First-principles data

1. BSi2As (space group I-42d, tetragonal): DFT-r2SCAN volume per atom 16.2 Å^3/atom
2. Pa2Np2S7 (space group Cm): r²SCAN shifted to the HSE06 gap computed absorption onset relative to the band gap 0.00 eV, photon energy hν at the 10 per micron onset of direct absorption 0.65 eV, linear absorption coefficient (direct transitions, 589 nm) 19 per μm, limiting efficiency of a 0.5-micrometre-thick solar cell based on the direct absorption spectrum 20.2 %